DFT results

r²SCAN run on Zr3Nb2Ge3 (P63/mcm, no. 193) finished: energy above hull = 19 meV/atom, cohesive energy = 6.00 eV/atom, states at Fermi level = 0.56 per eV per atom, unenhanced Sommerfeld coefficient = 10.64 mJ/(mol K²), density = 7.56 g/cm³
r²SCAN run on Sc4Ru2PdZn (R-3m, no. 166) finished: energy above hull = 40 meV/atom, cohesive energy = 4.95 eV/atom, states at Fermi level = 0.55 per eV per atom, unenhanced Sommerfeld coefficient = 10.48 mJ/(mol K²), density = 6.75 g/cm³